Q: What does r2SCAN+rVV10 give for Li2Ho2Zn15 [R-3m]?
A: The elongation of the equilibrium morphology is 1, the flatness of the crystal's equilibrium form is 1.069, the percentage of total facet area from the dominant form in the equilibrium morphology is 23 %, the area-averaged γ of the equilibrium crystal shape (ECS) is 1.40 J/m^2, the nanoparticle formation energy (size 5 nm) is -0.129 eV per atom and the Wulff shape sphericity Ψ is 0.97.

Q: What does r²SCAN give for monoclinic Y2O3 [C2/m, #12]?
A: The elongation of the equilibrium morphology is 1.033, the flatness of the crystal's equilibrium form is 1.27, the percentage of total facet area from the dominant form in the equilibrium morphology is 27 %, the area-averaged γ of the equilibrium crystal shape (ECS) is 1.10 J/m^2, the nanoparticle formation energy (size 5 nm) is -3.710 eV per atom and the Wulff shape sphericity Ψ is 0.88.
As measured, Y2O3 (C2/m) has a mean surface energy of 2.78 J/m² (monoclinic, surface enthalpy).

Q: What does r2SCAN+rVV10 give for corundum-type Mg4Nb2O9?
A: The elongation of the equilibrium morphology is 1, the flatness of the crystal's equilibrium form is 1.08, the percentage of total facet area from the dominant form in the equilibrium morphology is 31 %, the area-averaged γ of the equilibrium crystal shape (ECS) is 1.50 J/m^2, the nanoparticle formation energy (size 5 nm) is -2.920 eV per atom and the Wulff shape sphericity Ψ is 0.94.

Q: What does r2SCAN+rVV10 give for ZB InAs?
A: The elongation of the equilibrium morphology is 1, the flatness of the crystal's equilibrium form is 1, the percentage of total facet area from the dominant form in the equilibrium morphology is 96 %, the area-averaged γ of the equilibrium crystal shape (ECS) is 0.701 J/m^2, the nanoparticle formation energy (size 5 nm) is -0.199 eV per atom and the Wulff shape sphericity Ψ is 0.92.
As measured, it has a surface energy of 0.43 J/m² (single crystal, (110) face, indentation).

Task: estimate the r²SCAN result for Cs2Ba3Mo3Re2O20 [I-42d, #122].
Answer: elongation of the equilibrium morphology 1, flatness of the crystal's equilibrium form 3.76, percentage of total facet area from the dominant form in the equilibrium morphology 62 %, area-averaged γ of the equilibrium crystal shape (ECS) 0.20 J/m^2 and nanoparticle formation energy (size 5 nm) -2.418 eV per atom

Q: What does r²SCAN give for Sr5Nb4O15 [P-3c1, #165]?
A: The elongation of the equilibrium morphology is 1, the flatness of the crystal's equilibrium form is 1.33, the percentage of total facet area from the dominant form in the equilibrium morphology is 33 %, the area-averaged γ of the equilibrium crystal shape (ECS) is 1.00 J/m^2 and the nanoparticle formation energy (size 5 nm) is -3.108 eV per atom.

Q: What does r2SCAN+rVV10 give for KCuUSe3 [Cmcm, #63]?
A: The elongation of the equilibrium morphology is 1.02, the flatness of the crystal's equilibrium form is 1.61, the percentage of total facet area from the dominant form in the equilibrium morphology is 39 %, the area-averaged γ of the equilibrium crystal shape (ECS) is 0.50 J/m^2, the nanoparticle formation energy (size 5 nm) is -1.202 eV per atom and the Wulff shape sphericity Ψ is 0.87.

Q: What does r²SCAN give for Ti2PbC [P63/mmc]?
A: The elongation of the equilibrium morphology is 1, the flatness of the crystal's equilibrium form is 1.03, the percentage of total facet area from the dominant form in the equilibrium morphology is 45 %, the area-averaged γ of the equilibrium crystal shape (ECS) is 1.50 J/m^2, the nanoparticle formation energy (size 5 nm) is -0.494 eV per atom and the Wulff shape sphericity Ψ is 0.94.